First-principles data

| formula | symmetry | case | theory | remark | result |
|---|---|---|---|---|---|
| Cu3PSe4 | I-42m, No. 121 | n-type conduction | r2SCAN+SOC | The undoped crystal's own electrons and holes change the coefficient by 10 μV/K or more up to 10¹⁸ per cm³ at 300 K, up to 10¹⁹ at 600 K and up to 10²⁰ at 900 K, and the second set's often at heavier doping and lower temperature too. Those values hang on the gap, and on giving electrons and holes the same relaxation time. r2SCAN usually makes a gap too narrow. HSE06 gives these bands a gap of 0.89 eV | highest power factor over relaxation time (300 K) 5.8 ×10¹⁰ W/(m K² s); highest power factor over relaxation time (600 K) 16 ×10¹⁰ W/(m K² s); highest power factor over relaxation time (900 K) 32 ×10¹⁰ W/(m K² s) |
| LaPd4Al2 | I4/mmm | - | HSE06 | doubtful: it includes the strain energy of another functional's geometry | formation energy -1.0 eV/atom |
| As4CuGe2Si | Fmm2, No. 42 | - | r²SCAN | - | elastic constant (C11) 98.5 GPa; elastic constant (C12) 56.1 GPa; elastic constant (C13) 33.9 GPa; elastic constant (C22) 102 GPa; elastic constant (C23) 75.2 GPa; elastic constant (C33) 73.5 GPa |
| Ti6CoSe2 | P-62m | - | r²SCAN | - | states at the Fermi level 0.62 per eV per atom |
| TiW4 intermetallic | C2/m, No. 12 | - | r²SCAN | - | elastic constant (C44) 118 GPa; elastic constant (C55) 119 GPa; elastic constant (C66) 116 GPa; elastic constant (C25) -14.4 GPa; elastic constant (C35) 7.2 GPa |
| Cs2NaNiF6 (cesium sodium nickel fluoride) | C2/m, No. 12 | - | HSE06 | - | calculated least direct gap 2.86 eV |
| Cu3AuSn | P213 | - | r²SCAN | - | interband ε2 (0.5 eV) 180; interband ε2 (0.75 eV) 103; interband ε2 (1 eV) 59; interband ε2 (1.25 eV) 34; interband ε2 (1.5 eV) 18; interband ε2 (2 eV) 11 |
| Nd2O2(O2) | C2/m | - | HSE06 | 4f levels left out | calculated least direct gap 5.44 eV |
| LaMgCuP2 (lanthanum magnesium copper phosphide) | P3m1, No. 156 | n-type conduction | r2SCAN+SOC | The undoped crystal's own electrons and holes change the coefficient by 10 μV/K or more up to 10¹⁸ per cm³ at 600 K and up to 10¹⁹ at 900 K, and the second set's often at heavier doping and lower temperature too. Those values hang on the gap, and on giving electrons and holes the same relaxation time. r2SCAN usually makes a gap too narrow. HSE06 gives these bands a gap of 1.03 eV | highest power factor over relaxation time (300 K) 14 ×10¹⁰ W/(m K² s); highest power factor over relaxation time (600 K) 45 ×10¹⁰ W/(m K² s); highest power factor over relaxation time (900 K) 77 ×10¹⁰ W/(m K² s) |
| AgAuCs2S4Ti | C222, No. 21 | at p = 2 GPa | r²SCAN | without LO-TO splitting | highest zone-center phonon 409 cm-1 |
| BaMg3Au2 intermetallic | P6/mmm, No. 191 | - | r²SCAN | - | mean Bader charge (Ba) 1.20 e; mean Bader charge (Mg) 1.25 e; mean Bader charge (Au) -2.48 e |
| Ag3Ni4ScO12 (silver nickel scandium oxide) | Im-3, No. 204 | - | r2SCAN+DMFT at 600 K | - | magnetic ions' share of the states at the poorer edge of the gap by DMFT, taken as 0 if there is no gap or a wide band sets it 0.00 % |